First-principles data

Crystal  Space group  Theory  Result
Zr₂OSe₃  #164  r2SCAN+rVV10  conventional cell volume (Z = 12) 1562 Å³
MoTe  P63/m  r²SCAN  unit cell volume (Z = 6) 349.7 Å³
CoFe₃Ir₄Sr₈  #160  GGA-PBEsol  conventional cell volume (hexagonal axes) 1426 Å³; number of atoms in the cell 48; volume per atom 29.70 Å³
Cu₂Sr₂Li₃N₃  #65  r²SCAN  cell volume (Z = 2) 296.8 Å³
Zn₂CdSSe₂  #8  Stillinger-Weber (force field)  unit-cell volume (Z = 2) 280.3 Å³
Sn₂ZrHfO₈  #35  GGA-PBE  cell volume 305.9 Å³; number of formula units Z 2
ordered Sr₀.₅Ca₀.₅N₂  #5  HSE03  unit cell volume 170.6 Å³; number of atoms in the cell 12; volume per atom 14.21 Å³
Sn₂InRh₃Y₃  #38  r²SCAN  volume of the unit cell 378.4 Å³; number of atoms in the cell 18
Al₄InPt₃Y₂  #115  r²SCAN  cell volume V (10 atoms) 191.0 Å³; volume per atom 19.10 Å³
zirconium trisulphide  #11  r2SCAN+D3(BJ)-ATM  cell volume (Z = 2) 167.9 Å³
ScLiO2  P63/mmc  AM05  cell volume V 100.1 Å³; number of atoms in the cell 8
InLi₂SbSe₄  #119  GGA-PBEsol  unit cell volume (16 atoms) 347.0 Å³
In₇AlP₃As₂Sb₃  #6  r²SCAN  volume of the unit cell 464.9 Å³; number of formula units Z 1; volume per atom 29.06 Å³
Al₂LuYO₆  #148  r²SCAN  cell volume (hexagonal axes) 372.6 Å³; number of formula units Z 3
PdCs₂Te₂  #12  GGA-PBEsol  unit cell volume (Z = 2) 371.6 Å³; volume per atom 37.16 Å³
NbCrBa₂O₆  #194  r²SCAN  conventional cell volume (Z = 4) 537.6 Å³